{"formula": "orthorhombic ThSe2(001)/tetragonal KInTe2(100) junction", "xc": "r²SCAN+rVV10", "work of separation per unit area [J/m2]": 0.54, "d_min (film–substrate) [Å]": 3.15, "interface dipole (ID) [eV]": 0.81}
{"formula": "TaRhGe", "sg": "Pnma", "xc": "HSE06 with spin–orbit coupling", "intrinsic Seebeck coefficient along the a axis at 300 K [μV/K]": 26, "intrinsic Seebeck coefficient along the a axis at 600 K [μV/K]": 27, "intrinsic Seebeck coefficient along the a axis at 900 K [μV/K]": 23, "Seebeck coefficient along b at zero doping and T = 300 K [μV/K]": 10, "Seebeck coefficient along b at zero doping and T = 600 K [μV/K]": 5, "Seebeck coefficient along b at zero doping and T = 900 K [μV/K]": -1}
{"formula": "beryllium molybdate", "sg": "I-4", "xc": "r2SCAN", "heat of formation [eV/atom]": -2.4}
{"formula": "Zr2V3Pt", "sg": "P6_3/mmc", "xc": "r2SCAN", "elastic constant C11 [GPa]": 225, "elastic constant C12 [GPa]": 103, "elastic constant C13 [GPa]": 118, "elastic constant C33 [GPa]": 303, "elastic constant C44 [GPa]": 77.5}
{"formula": "Na3B3O5(OH)2", "sg": "Pnma", "case": "temp. 300 K", "xc": "r2SCAN", "frequency at which the normalised accumulated lattice thermal conductivity for 100 nm crystallites reaches 50% [cm⁻¹]": 67, "frequency at which the normalised accumulated lattice thermal conductivity for 100 nm crystallites reaches 90% [cm⁻¹]": 161}
{"formula": "amorphous Si0.17As0.33Te0.235Se0.265", "xc": "a learned potential", "mass per unit volume [g/cm^3]": 4.159, "number density of atoms [atoms/nm³]": 31.149, "average coordination number Z": 2.696}
{"formula": "SiC", "sg": "P3m1", "case": "+1% uniaxial strain along [1-100]", "experimental value": "unstrained SiC (alpha, wurtzite, P63mc): electron mass = 0.6 m_e (300 K)", "xc": "PBEsol", "m_e* [m0]": 0.35}
{"formula": "Cu5As", "sg": "Cmme", "xc": "r2SCAN", "ε′(633 nm)": -14, "Im(ε) at 633 nm": 20}
{"formula": "Ni3CuGe6", "sg": "I4/mmm", "case": "(1 1 2) facet, without spin polarization", "xc": "r2SCAN", "E_surf [J/m2]": 0.7}
{"formula": "Sr2La2CoFeO8", "sg": "Pm", "xc": "r²SCAN+U and PBEsol+U", "remark": "has imaginary modes", "electronic contribution to the dielectric constant": 9.32, "refractive index n": 3.05, "birefringence Δn": 0.972, "below-gap reflectance": 0.257, "high-frequency polarizability α_∞ [Å³ per formula unit]": 32.8, "largest ω_LO among the polar modes [cm⁻¹]": 686}
{"formula": "C12H6N18ORb2", "sg": "C2/c", "xc": "r²SCAN+rVV10", "elastic constant C46 [GPa]": -2.4}
{"formula": "LaZn3As3", "sg": "Pnma", "xc": "r2SCAN", "c_V(298 K) [J/(g K)]": 0.299}
{"formula": "NaLa6OsI12", "sg": "R-3", "case": "temp. 300 K", "xc": "r²SCAN+rVV10", "Λ_median of heat-carrying phonons [nm]": 30, "median group speed of heat-conducting phonon modes [km s⁻¹]": 1.3, "κ-weighted median phonon relaxation time [ps]": 20}
{"formula": "MgTiRhAl", "sg": "F-43m", "xc": "r2SCAN", "low-frequency dielectric constant": 40}
{"formula": "ScOF", "sg": "P21/c", "case": "electrons", "xc": "HSE06 with spin–orbit coupling", "remark": "The electrons are so heavy that they may hop rather than move in bands, which the calculation assumes", "S at carrier concentration 1e+18 cm⁻³ and T = 300 K [μV/K]": -767, "S at carrier concentration 1e+19 cm⁻³ and T = 300 K [μV/K]": -568, "S at carrier concentration 1e+20 cm⁻³ and T = 300 K [μV/K]": -370, "S at carrier concentration 1e+21 cm⁻³ and T = 300 K [μV/K]": -177}
{"formula": "Ti2TaAl5", "sg": "I4/mmm", "xc": "r2SCAN", "remark": "without LO-TO splitting", "maximum zone-center phonon frequency (no LO-TO splitting) [cm⁻¹]": 346}
{"formula": "ZnTeO4", "sg": "P2_1/c", "case": "(0 1 1) facet", "xc": "r²SCAN+rVV10", "E_surf [J/m2]": 1.2}
{"formula": "Cs2LuGaO4", "sg": "I-4", "xc": "r²SCANh, of the electrons alone, at long wavelengths", "birefringence Δn": 0.022, "refractive index n": 1.760}
{"formula": "titanium(I) fluoride", "sg": "R-3m", "case": "freestanding sheet, 2L", "xc": "r²SCAN+D3(BJ)", "cleavage energy E_cl [J/m2]": 0.5}
{"formula": "bismuth(III) iodide", "sg": "P-31m", "case": "Se(I)", "xc": "r²SCAN+rVV10 with HSE06 band edges", "E(0/-) - E_VBM [eV]": 1.11, "E_CBM - E(0/-) [eV]": 1.77}
{"formula": "cubic LiZn(100)/α-V3S(110) junction", "xc": "r²SCAN+rVV10", "work of separation per unit area [J/m2]": 1.94, "d_min (film–substrate) [Å]": 2.38, "contact potential difference (CPD) [eV]": -0.23}
{"formula": "TaSn2", "sg": "Fddd", "case": "(0 1 1) facet, terminated by Sn over Ta", "xc": "r2SCAN", "work function [eV]": 4.3}
{"formula": "AuSi3C4As", "sg": "P3m1", "xc": "HSE06", "calculated smallest valence-to-conduction band separation at the same k-point [eV]": 0.73}
{"formula": "Nb3Te", "sg": "Pm-3n", "xc": "PBEsol with spin–orbit coupling", "plasma frequency ω_p [eV]": 4.6, "Fermi velocity v_F (rms) [×10⁶ m/s]": 0.51, "total DOS at the Fermi level (both spins) [per eV per atom]": 0.54, "electron–phonon coupling constant λ": 0.58, "transport electron-phonon coupling constant": 0.58, "phonon energy ħω where cumulative λ_tr(ω) reaches λ_tr/2 [meV]": 19}
{"formula": "EuFeOSe", "sg": "Cmc21", "xc": "r2SCAN", "electron effective mass for density of states calculations [m0]": 2.5, "electron effective density of states (Nc) at 300 K [cm^-3]": 9.7e+19, "energy offset of the next same-spin conduction band [eV]": 0.00, "effective hole mass [m0]": 36, "hole density-of-states effective mass [m0]": 27, "N_v at 300 K [cm^-3]": 3.6e+21}
{"formula": "SrRuZnGa2", "sg": "P4/mmm", "xc": "r2SCAN", "average volume per atom [A^3/atom]": 22}
{"formula": "Pa3TeI7", "sg": "P3m1", "xc": "r²SCAN+rVV10", "average partial charge on protactinium by Bader partitioning [e]": 1.73, "average partial charge on tellurium by Bader partitioning [e]": -0.97, "average partial charge on iodine by Bader partitioning [e]": -0.60}
{"formula": "KLuMnS3", "sg": "Cmcm", "xc": "r2SCAN", "E above hull [meV atom⁻¹]": 32, "cohesion energy [eV/atom]": 4.64, "theoretical density [g/cm^3]": 4.16}
{"formula": "TlCu2SnCl8", "sg": "P-1", "xc": "r²SCAN+U+rVV10", "average partial charge on thallium by Bader partitioning [e]": 0.80, "average partial charge on copper by Bader partitioning [e]": 0.83, "average partial charge on tin by Bader partitioning [e]": 2.12, "average partial charge on chlorine by Bader partitioning [e]": -0.57}
{"formula": "PbGe3", "sg": "P-4m2", "case": "(110) plane strained biaxially by +0.5%", "xc": "PET-OMat-S (machine-learned potential)", "average volume per atom [A^3/atom]": 29}
{"formula": "Y2Ir2AlGa2", "sg": "Cm", "xc": "r2SCAN", "heat of formation [eV/atom]": -0.9}
{"formula": "Rb2Tl2SnBr6", "sg": "C2/m", "xc": "r²SCAN with spin–orbit coupling", "SOC-induced valence-band spin splitting [meV]": 0.00, "valence-band spin-splitting constant [eV Å]": 0.00, "spin-splitting energy ΔE (CB) [meV]": 0.00, "conduction-band spin-splitting coefficient α [eV Å]": 0.00}